With rMS-RPBEl, we obtain for a film, in (110) orientation, of AgNbZr₂ (about 7 Å thick) a work function φ of 3.9 eV.
With PET-OMat-S (machine-learned potential), we obtain for LaMg₂S₃ (P-3m1, no. 164) a lowest optical phonon frequency at Γ (imaginary shown as negative) of 97.33 cm^-1.